Calculated properties

Compound & Symmetry & Method & Local magnetic moment on Mn [Bohr magnetons] & Local magnetic moment on O [Bohr magnetons] \\
\hline
Mn₂MgAg₂O₆ & No. 148 & r²SCAN+U & 2.69 & -0.03 \\